Simulation summary

formula  space group  functional  result
CuHg2AsSe4  Cm  r2SCAN  unit-cell volume 428.2 Å³; number of atoms in the cell 16
Cr2SbTe6  P-31m  r²SCAN+rVV10  unit cell volume 251.4 Å³; number of atoms in the cell 9
AlCoNi6  P4/mmm  r2SCAN  unit cell volume (Z = 1) 86.40 Å³; volume per atom 10.80 Å³
Ag  Im-3m  PBE+D3(BJ)-ATM+SOC  cell volume (2 atoms) 34.41 Å³
Ge2B2O7  C2  r2SCAN  unit cell volume (22 atoms) 259.2 Å³; volume per atom 11.78 Å³
In2GaAl4P7  Imm2  PET-OMAD-S (machine-learned potential)  cell volume (Z = 2) 607.4 Å³
ordered CdS0.75Se0.25  P3m1  SevenNet-l3i5 (machine-learned potential)  unit cell volume 217.1 Å³; number of atoms in the cell 8
HfPd  P4/nmm  MACE-MPA-0 (machine-learned potential)  unit cell volume (4 atoms) 72.97 Å³
CaNa5SbSn  R3m  r²SCAN+rVV10  cell volume V (hexagonal axes, Z = 3) 645.4 Å³; volume per atom 26.89 Å³
HfMoRhTi  F-43m  r2SCAN  cell volume 259.5 Å³; number of atoms in the cell 16
NiPdRu2Si4  Pm  PBEsol  volume of the unit cell 105.9 Å³; number of formula units Z 1; volume per atom 13.24 Å³
Ru4ScTi3  Im-3m  PBEsol  cell volume V (Z = 2) 232.2 Å³; volume per atom 14.51 Å³
Ag2Cd6Ga  P-3m1  SOGGA  conventional cell volume (Z = 1) 171.4 Å³; volume per atom 19.05 Å³
Al3As2N  I-4m2  r2SCAN  cell volume 212.5 Å³; number of atoms in the cell 12; volume per atom 17.71 Å³
orthorhombic ClNaO4  Cmcm  SCAN  unit-cell volume (Z = 4) 304.8 Å³
Cd3SSeTe  I4mm  PET-OMat-S (machine-learned potential)  volume of the conventional unit cell 299.1 Å³; number of formula units Z 2